Simulation summary

When MgIr4Zn3 (P4/mmm) is calculated with DFT (r2SCAN), the density is 14.89 g/cm³, the cohesive energy is 4.53 eV/atom and the states at Fermi level is 0.83 per eV per atom.

We ran hybrid DFT (HSE06) on SrUO4 (R-3m) and found that its theoretical band gap is 3.58 eV.

We ran DFT (r2SCAN) on Sc<sub>2</sub>SnTe (#187) and found that its density is 5.31 g/cm³, its energy above competing phases is 49 meV/atom, its cohesive energy is 4.40 eV/atom and its states at Fermi level is 0.29 per eV per atom.

When Ba<sub>4</sub>Co<sub>2</sub>S<sub>4</sub>I<sub>5</sub> (#87) is calculated with r2SCAN+rVV10, the formation energy is -1.70 eV per atom.

When ordered In<sub>0.5</sub>Al<sub>0.5</sub>P (#156) (+1.6% (0001) biaxial strain) is calculated with MACE-MPA-0 (machine-learned potential), the energy relative to the unstrained cell is 6.308 meV/atom and the mean in-plane stress, positive in tension is 2.624 GPa.

When In2AlNP2 (Imm2) is calculated with RPBE (remark: doubtful: it includes the strain energy of another functional's geometry), the formation energy is -0.16 eV per atom.

We ran optB88-vdW on AgAlTe2 (I-42d) and found that its hole mass (harmonic mean over directions) is 0.255 m_e.

We ran r2SCAN+D4 on orthorhombic Bi2Se3 (Pnma) and found that its magnetic moment is 0.00 μB per atom.